Calculated properties

InSb$_2$Te (P$\bar{1}$) by DFT (PBEsol) → largest Sb–ligand distance in the first coordination shell 3.326 Å